Simulation summary

With TPSS, we obtain for Al3Ga5As8 (space group Amm2, orthorhombic) (remark: doubtful: it includes the strain energy of another functional's geometry) a formation energy of -0.39 eV/atom.

With r2SCAN, we obtain for GaInAg (space group F-43m, cubic) a formation energy of 0.03 eV/atom.

With r2SCAN, we obtain for Ir5Ni5Ba6Rb4O30 (space group R-3m, rhombohedral) a formation energy of -1.60 eV/atom.

With RPA@r2SCAN, we obtain for AlLiSe2 (space group R3m, rhombohedral) a formation energy of -1.19 eV/atom.

With PBEsol, we obtain for ZnPd2Ca2 (space group Immm, orthorhombic) a formation energy of -0.66 eV/atom.

Calculations on Al8SiO14 (space group Pmc21, orthorhombic) with r2SCAN yield a formation energy of -3.17 eV/atom.

With r2SCAN+rVV10, we obtain for Cs2SnN6H12 (space group P-3, trigonal) a formation energy of -0.40 eV/atom.

With PBEsol, we obtain for LiHS (space group Ama2, orthorhombic) a formation energy of -0.79 eV/atom. In the lab, LiHS (phase not stated) shows a formation enthalpy of -60.1 kcal/mol (298 K).

With r2SCAN, we obtain for Au2MnHf6 (space group Pmc21, orthorhombic) a formation energy of -0.23 eV/atom.

With r2SCAN, we obtain for RuNb14Ta (space group P4/mmm, tetragonal) a formation energy of -0.07 eV/atom.

With r2SCAN, we obtain for AgCuSr3 (space group C2/m, monoclinic) a formation energy of -0.11 eV/atom.

Calculations on GaBiO3 (space group Cm, monoclinic) with r2SCAN yield a formation energy of -1.67 eV/atom.

Calculations on V2P5O16 (space group P2/c, monoclinic) with r2SCAN+U yield a formation energy of -2.46 eV/atom.

Calculations on FeMoHf (space group Imma, orthorhombic) with r2SCAN yield a formation energy of -0.08 eV/atom.

With r2SCAN+rVV10, we obtain for a random mixed crystal of SnSe0.75Te0.25 (space group Pnma, orthorhombic) a formation energy of -0.42 eV/atom.

Calculations on LiVSeS (space group P-3m1) with r2SCAN yield a formation energy of -1.21 eV/atom.